DFT results

With r2SCAN, we obtain for HfP2O7 (hafnium pyrophosphate) in Pnnm, orthorhombic an electron density-of-states effective mass of 0.84 m0, an electron effective density of states (Nc) at 300 K of 1.9e+19 cm⁻³, an energy difference between the first and second conduction bands of 0.18 eV, a hole effective mass mh* of 2.8 m0, a hole DOS mass mdh of 3.3 m0 and a valence-band effective DOS at 300 K of 1.5e+20 cm⁻³.
Calculations on AgBr4NaPb in Imma, orthorhombic with r²SCAN+rVV10 yield an electron density-of-states effective mass of 0.87 m0, an electron effective density of states (Nc) at 300 K of 2e+19 cm⁻³, an energy difference between the first and second conduction bands of 0.13 eV, a hole effective mass mh* of 2.8 m0, a hole DOS mass mdh of 4.7 m0 and a valence-band effective DOS at 300 K of 2.6e+20 cm⁻³.
With r2SCAN, we obtain for CsMoO3(IO3) (cesium molybdenyl iodate) in Pna21, orthorhombic an electron density-of-states effective mass of 4.7 m0, an electron effective density of states (Nc) at 300 K of 2.6e+20 cm⁻³, an energy difference between the first and second conduction bands of 0.00 eV, a hole effective mass mh* of 3.3 m0, a hole DOS mass mdh of 4.1 m0 and a valence-band effective DOS at 300 K of 2.1e+20 cm⁻³.
With r2SCAN, we obtain for Ag2In2S6Sn in C2/m, monoclinic an electron density-of-states effective mass of 2.0 m0, an electron effective density of states (Nc) at 300 K of 7.3e+19 cm⁻³, an energy difference between the first and second conduction bands of 0.91 eV, a hole effective mass mh* of 0.67 m0, a hole DOS mass mdh of 2.0 m0 and a valence-band effective DOS at 300 K of 7e+19 cm⁻³.